Computed values

[r2SCAN+SOC] FeNi14Sb (iron nickel antimonide) (No. 123): net spin magnetization = 0.76 T
[r2SCAN+SOC] MnCo intermetallic (No. 221): net spin magnetization = 2.06 T